Simulation summary

* CaFe2O3 in Pmmn: PBEsol+DMFT at 600 K, paramagnetic maximum DMFT instantaneous local moment √⟨m_z²⟩ 3.85 Bohr magnetons, maximum persistent local magnetic moment along one axis in the paramagnetic state (DMFT) 3.82 Bohr magnetons, E_g (DMFT, paramagnetic) 1.7 eV